Calculations on Cs2RuO3 (No. 190) with r²SCAN+rVV10 shifted to the HSE06 gap yield an ordinary refractive index at 589 nm of 1.87 and a n (E ∥ c, λ = 589 nm) of 1.73. With GGA-PBEsol, we obtain for Mn2IrCo2PdGa2 (P-4m2) (remark: doubtful: two programs disagree under PBEsol) a refractive index n (λ = 589 nm) of 3.449 and a k at 589 nm of 3.002. Calculations on LiAgPd2F8 (No. 65) with r²SCAN shifted to the HSE06 gap yield an a-axis refractive index at 589 nm of 2.37, a n (E ∥ b, λ = 589 nm) of 2.04 and a n (E ∥ c, λ = 589 nm) of 2.81. Calculations on VOF2 (P1) with r²SCAN+U shifted to the HSE06 gap yield a principal refractive index at 589 nm (31° from b) of 2.02, a 589 nm refractive index along an indicatrix axis inclined at 36° to a of 2.09 and a n(589 nm) at 40° from c of 2.49. Calculations on C10H10Cl4N6Zn (No. 36) with r²SCAN+rVV10 shifted to the HSE06 gap yield an a-axis refractive index at 589 nm of 1.89, a n (E ∥ b, λ = 589 nm) of 1.77 and a n (E ∥ c, λ = 589 nm) of 1.61. Calculations on Rb3Tl2Br9 (No. 164) with r²SCAN+rVV10 shifted to the HSE06 gap yield an ordinary refractive index at 589 nm of 2.15 and a n (E ∥ c, λ = 589 nm) of 2.10. With r²SCAN+rVV10 shifted to the HSE06 gap, we obtain for C11H11Cl4N3OPd (No. 2) a 589 nm refractive index along an indicatrix axis inclined at 29° to a of 1.69, a principal refractive index at 589 nm (30° from b) of 2.09 and a n(589 nm) at 53° from c of 2.12. Calculations on LaAgSnTe3 (No. 63) with r²SCAN+rVV10 shifted to the HSE06 gap yield an a-axis refractive index at 589 nm of 5.54, a n (E ∥ b, λ = 589 nm) of 4.83 and a n (E ∥ c, λ = 589 nm) of 4.36.